## Rb2NaFeF6 [Fm-3m]
r2SCAN+U results
net magnetic moment: 0.00 μB per formula unit

## Zr2AsO2 [I4/mmm, #139]
DFT-r2SCAN results
net magnetic moment: 0.00 μB per formula unit

## Zn4VN4 [P-43m, #215]
WC results
remark: another spin order may be lower
net magnetic moment: 0.87 μB per formula unit

## IrNi7 [Fm-3m, #225]
DFT (LDA) results
net magnetic moment: 3.88 μB per formula unit

## Pb2MgF6 [C2/c, #15]
DFT-HSE06 results
net magnetic moment: 0.00 μB per formula unit

## β-manganese pyrovanadate
PBE+U results
remark: the magnetic order is undecided
net magnetic moment: 10.00 μB per formula unit

## UZr2O6 [Pmmn, #59]
r2SCAN+rVV10 results
net magnetic moment: 0.00 μB per formula unit

## C8H20AsLiO4 [C2/c, #15]
mTASK results
remark: another spin order may be lower
net magnetic moment: 2.00 μB per formula unit

## Cs2NaTaO4 [P21/m]
DFT-r2SCAN results
net magnetic moment: 0.00 μB per formula unit

## Hf6FePt2 [Amm2, #38]
DFT-r2SCAN results
net magnetic moment: 0.00 μB per formula unit

## CsSnBSe3 [P-1, #2]
r2SCAN+rVV10 results
net magnetic moment: 0.00 μB per formula unit

## FePbTeO6 [P-31m, #162]
DFT-PBEsol results
remark: another spin order may be lower
net magnetic moment: 2.23 μB per formula unit